Simulation summary

Calculations on trigonal magnesium antimonide with vdW-DF2 yield a cell volume V (5 atoms) of 142.2 Å³ and a volume per atom of 28.44 Å³.

Calculations on NaSbO3 (Cmcm) with r2SCAN yield a unit cell volume of 456.1 Å³, a number of atoms in the cell of 40 and a volume per atom of 11.40 Å³.

Calculations on SrSc2HfO6 (R-3) with PBEsol yield a unit-cell volume (hexagonal axes, 30 atoms) of 445.9 Å³.

With HSE12, we obtain for Cu7Ag (P4/mmm) a cell volume V (8 atoms) of 102.3 Å³.

Calculations on Ga2Nb4BC (P-31m) with r2SCAN yield a unit-cell volume (Z = 3) of 354.2 Å³.

With PBEsol, we obtain for Ga5NPAs3 (Imm2) a conventional cell volume (20 atoms) of 389.2 Å³ and a volume per atom of 19.46 Å³.

With PBEsol, we obtain for CuTaHf (P4/nmm) a unit cell volume (Z = 2) of 100.6 Å³.

With r2SCAN+rVV10, we obtain for γ-manganese(II) selenide a unit cell volume (Z = 2) of 98.72 Å³ and a volume per atom of 24.68 Å³.

With SevenNet-0 (machine-learned potential), we obtain for Ca2V2Ni11Pd (I4/mmm) a unit cell volume of 414.2 Å³ and a number of formula units Z of 2.

With LDA, we obtain for rutile manganese difluoride a unit-cell volume (Z = 2) of 73.02 Å³ and a volume per atom of 12.17 Å³.

Calculations on SnPbCs2Cl6 (P4/mmm) with PBE yield a cell volume V (Z = 1) of 372.4 Å³.

Calculations on AuCu5P (P4/mmm) with PBEsol yield a unit-cell volume (Z = 1) of 92.22 Å³.

With PBE, we obtain for Mn2LaSi2 (I4/mmm) a volume of the unit cell (10 atoms) of 170.9 Å³.

Calculations on SrPbTe2 (P4/mmm) with r2SCAN+rVV10 yield a conventional cell volume of 142.6 Å³ and a number of atoms in the cell of 4.

Calculations on FeBaF4 (Cmc2_1) with PBEsol yield a unit cell volume of 359.3 Å³, a number of formula units Z of 4 and a volume per atom of 14.97 Å³.

Calculations on MnCu (P4/mmm) with r2SCAN yield a unit-cell volume (2 atoms) of 25.87 Å³.

Calculations on CuScSi (P6_3/mmc) with r2SCAN-L yield a unit-cell volume (Z = 2) of 95.52 Å³ and a volume per atom of 15.92 Å³.

Calculations on TiGeSi (P4/mmm) with LAK yield a unit cell volume (Z = 2) of 91.98 Å³.

With r2SCAN+U, we obtain for Ti2KF7 (P2/m) a conventional cell volume (10 atoms) of 133.2 Å³.

With Stillinger-Weber (force field), we obtain for Hg2ZnTe3 (Cmc2_1) a conventional cell volume of 763.6 Å³ and a number of atoms in the cell of 24.

With r2SCAN+U, we obtain for beta′-molybdic oxide a volume of the conventional unit cell (Z = 8) of 427.8 Å³ and a volume per atom of 13.37 Å³.

Calculations on Nb6W (I4/mmm) with SevenNet-l3i5 (machine-learned potential) yield a unit cell volume (14 atoms) of 251.3 Å³.

Calculations on Ba2ScPd4Sb3 (P-4m2) with r2SCAN yield a cell volume (Z = 1) of 241.9 Å³ and a volume per atom of 24.19 Å³.

With PBEsol, we obtain for InCuSiS4 (I-4) a volume of the conventional unit cell (14 atoms) of 296.3 Å³ and a volume per atom of 21.17 Å³.

With PBEsol+D3(BJ), we obtain for K4ZnP2 (R-3m) a volume of the conventional unit cell (hexagonal axes) of 647.7 Å³ and a number of formula units Z of 3.

Calculations on NbCu (P2/m) with SCAN+rVV10 yield a unit cell volume (6 atoms) of 87.34 Å³.

With PBEsol, we obtain for lonsdaleite silicon a volume of the unit cell (4 atoms) of 80.07 Å³.

Calculations on CoAgSn2 (P-3m1) with LDA yield a cell volume V (4 atoms) of 73.78 Å³.

With PBEsol0, we obtain for ZnNaCsS2 (I-4m2) a volume of the conventional unit cell of 247.8 Å³, a number of atoms in the cell of 10 and a volume per atom of 24.78 Å³.

Calculations on In2AsSb (P3m1) with PBEsol yield a unit cell volume of 376.4 Å³, a number of formula units Z of 3 and a volume per atom of 31.37 Å³.

Calculations on Cs4P2S9 (C2/c) with r2SCAN+rVV10 yield a unit cell volume (60 atoms) of 1837 Å³.

Calculations on B2 nickel monoaluminide with revPBE yield a unit-cell volume (2 atoms) of 24.66 Å³.